At the GGA-PBE level, zinc blende InSb shows a cell volume (8 atoms) of 294.9 Å³.
At the r²SCAN level, Y8Sc23TcO48 [P2] shows a cell volume (Z = 1) of 1008 Å³ and a volume per atom of 12.60 Å³.
According to BLYP, orthorhombic O4 Zn2 Zr1 [Imma] has a cell volume (Z = 4) of 356.9 Å³ and a volume per atom of 12.75 Å³.
According to r²SCAN, SnHfSi2O7 [C2] has a cell volume of 278.6 Å³ and a number of formula units Z of 2.
At the GGA-PBEsol level, hexagonal Ce1 Mg1 Zn1 [P63/mmc] shows a cell volume of 127.6 Å³ and a number of formula units Z of 2.
According to r²SCAN+rVV10, trigonal K1 Rb1 Sb2 Zn2 [P-3m1] has a cell volume of 189.9 Å³ and a number of formula units Z of 1.
At the HSE level, monoclinic Fe1 P1 Se1 [P21/c] shows a cell volume of 169.4 Å³ and a number of formula units Z of 4.
At the MACE-MPA-0 (machine-learned potential) level, orthorhombic Cu2 Ge1 O3 [Imm2] shows a cell volume (12 atoms) of 149.4 Å³.